First-principles data

Rb3Ag3Sb2 (space group R-3m) by DFT-PBEsol => hole mass (harmonic mean over directions) 0.642 m_e, shear modulus (Hill average) 8.98 GPa, Young's modulus (Hill average) 23.42 GPa, elastic constant C11 33.48 GPa, elastic constant C12 11.92 GPa
Cd3HgS2Se2 (space group P3m1) by GLLB-SC => hole mass (harmonic mean over directions) 0.215 m_e
C10H8N6 (space group P21/c) by rVV10 (remark: doubtful) => hole mass (harmonic mean over directions) 3.087 m_e
ordered Si0.5Sn0.5 (space group I-4), +1.6% biaxial strain in the (001) plane by DFT (LDA) => hole mass (harmonic mean over directions) 0.072 m_e
MgGeO3 (space group C2/m) by SCAN+rVV10 (remark: doubtful) => hole mass (harmonic mean over directions) 2.931 m_e
CBr4N2S3 (space group Pna21) by optB88-vdW => hole mass (harmonic mean over directions) 2.912 m_e
C10H6Br6N2O2 (space group P-1) by rVV10 (remark: doubtful) => hole mass (harmonic mean over directions) 2.359 m_e
Pb3SnTi2O9 (space group P4mm) by DFT (r2SCAN) => hole mass (harmonic mean over directions) 0.629 m_e
CBr2OS (space group P21/c) by vdW-DF2 => hole mass (harmonic mean over directions) 3.083 m_e
CsRbLi2S2 (space group P4mm) by DFT-PBEsol => hole mass (harmonic mean over directions) 1.071 m_e, shear modulus (Hill average) 14.96 GPa, Young's modulus (Hill average) 36.96 GPa, elastic constant C11 49.93 GPa, elastic constant C12 11.41 GPa
CaRhO6Cl (space group P312) by DFT-PBEsol => hole mass (harmonic mean over directions) 1.560 m_e, shear modulus (Hill average) 58.09 GPa, Young's modulus (Hill average) 147.5 GPa, elastic constant C11 255.4 GPa, elastic constant C12 106.8 GPa
InGaAl2S4Se2 (space group Cm) by MS1 => hole mass (harmonic mean over directions) 0.934 m_e
C4HAs5 (space group P21/c) by r²SCAN+D3(BJ) => hole mass (harmonic mean over directions) 1.152 m_e
Mn2Cl2BrI (space group R3m), +1% uniaxial strain along [0001], other dimensions held by r²SCAN+rVV10 => hole mass (harmonic mean over directions) 0.644 m_e, largest spin moment on one atom 4.537 μB, energy relative to the unstrained cell 0.117 meV/atom, uniaxial stress, positive in tension 0.233 GPa
CS2 (space group Cmce) by PBEsol+D3 (remark: doubtful) => hole mass (harmonic mean over directions) 1.749 m_e